Simulation summary

Within r2SCAN+rVV10, the hexagonal Tm(10-10)/tetragonal PrSF(001) interface is found to have a shortest interfacial contact distance of 2.52 Å and an interface dipole potential of -0.950 eV. Gd2LuSbO7 [Imma] was studied in r2SCAN, where its mean Bader effective charge QB of Gd equals 2.20 e, its mean Bader effective charge QB of Lu equals 2.21 e, its mean Bader effective charge QB of Sb equals 3.08 e and its mean Bader effective charge QB of O equals -1.39 e.